When Mg5PtZn4 (P4/mmm) is calculated with r2SCAN meta-GGA, the ε″ (interband, 3 eV) is 6.3 and the ε″ (interband, 5 eV) is 2.2.
When Ag2 Au4 Ga3 (Cmce) is calculated with r2SCAN meta-GGA, the ε″ (interband, 0.5 eV) is 137, the ε″ (interband, 0.75 eV) is 80, the ε″ (interband, 1 eV) is 49, the ε″ (interband, 1.25 eV) is 33, the ε″ (interband, 1.5 eV) is 25 and the ε″ (interband, 2 eV) is 16.
We ran r2SCAN meta-GGA on C1 Te1 Zr2 (R3m) and found that its ε″ (interband, 0.5 eV) is 17, its ε″ (interband, 0.75 eV) is 35, its ε″ (interband, 1 eV) is 27, its ε″ (interband, 1.25 eV) is 25, its ε″ (interband, 1.5 eV) is 19 and its ε″ (interband, 2 eV) is 14.
When Al3 La1 Pd1 (Pnma) is calculated with r2SCAN meta-GGA, the ε″ (interband, 3 eV) is 13 and the ε″ (interband, 5 eV) is 8.5.
When Y8CSe3S3 (R-3m) is calculated with r2SCAN meta-GGA, the ε″ (interband, 3 eV) is 4.5 and the ε″ (interband, 5 eV) is 5.9.
When Ir3 Y3 Zn1 (Cmcm) is calculated with r2SCAN meta-GGA, the ε″ (interband, 0.5 eV) is 46, the ε″ (interband, 0.75 eV) is 35, the ε″ (interband, 1 eV) is 32, the ε″ (interband, 1.25 eV) is 31, the ε″ (interband, 1.5 eV) is 30 and the ε″ (interband, 2 eV) is 18.
We ran r2SCAN meta-GGA on Au1 Pd2 Zr1 (I4/mmm) and found that its ε″ (interband, 0.5 eV) is 0.88, its ε″ (interband, 0.75 eV) is 4.0, its ε″ (interband, 1 eV) is 8.0, its ε″ (interband, 1.25 eV) is 11, its ε″ (interband, 1.5 eV) is 15 and its ε″ (interband, 2 eV) is 26.
We ran r2SCAN meta-GGA on C1 Ru1 Zr1 (P-62m) and found that its ε″ (interband, 0.5 eV) is 12, its ε″ (interband, 0.75 eV) is 9.9, its ε″ (interband, 1 eV) is 19, its ε″ (interband, 1.25 eV) is 14, its ε″ (interband, 1.5 eV) is 18 and its ε″ (interband, 2 eV) is 19.
We ran r2SCAN meta-GGA on C1 N1 S1 Ti3 (P-3m1) and found that its ε″ (interband, 3 eV) is 7.4 and its ε″ (interband, 5 eV) is 8.5.
We ran r2SCAN meta-GGA on C4 Nb6 Ni1 (Cmcm) and found that its ε″ (interband, 3 eV) is 17 and its ε″ (interband, 5 eV) is 12.
We ran r2SCAN meta-GGA on HfPt6Cu (P4/mmm) and found that its ε″ (interband, 3 eV) is 17 and its ε″ (interband, 5 eV) is 9.2.
We ran r2SCAN meta-GGA on TiPtGa (P63/mmc) and found that its ε″ (interband, 0.5 eV) is 86, its ε″ (interband, 0.75 eV) is 29, its ε″ (interband, 1 eV) is 37, its ε″ (interband, 1.25 eV) is 34, its ε″ (interband, 1.5 eV) is 23 and its ε″ (interband, 2 eV) is 19.
We ran r2SCAN+rVV10 on Ta4BTe8 (Pbam) and found that its ε″ (interband, 3 eV) is 14 and its ε″ (interband, 5 eV) is 8.6.
We ran r2SCAN meta-GGA on Ir5 Mg1 V4 (P4/mmm) and found that its ε″ (interband, 0.5 eV) is 52, its ε″ (interband, 0.75 eV) is 40, its ε″ (interband, 1 eV) is 33, its ε″ (interband, 1.25 eV) is 32, its ε″ (interband, 1.5 eV) is 36 and its ε″ (interband, 2 eV) is 32.
We ran r2SCAN meta-GGA on Ca1 Ga1 Ir1 Zn1 (Cmc2<sub>1</sub>) and found that its ε″ (interband, 0.5 eV) is 60, its ε″ (interband, 0.75 eV) is 48, its ε″ (interband, 1 eV) is 31, its ε″ (interband, 1.25 eV) is 24, its ε″ (interband, 1.5 eV) is 23 and its ε″ (interband, 2 eV) is 20.
When B4 Ni4 Sr1 (P4<sub>2</sub>/n) is calculated with r2SCAN meta-GGA, the ε″ (interband, 0.5 eV) is 61, the ε″ (interband, 0.75 eV) is 44, the ε″ (interband, 1 eV) is 33, the ε″ (interband, 1.25 eV) is 22, the ε″ (interband, 1.5 eV) is 17 and the ε″ (interband, 2 eV) is 15.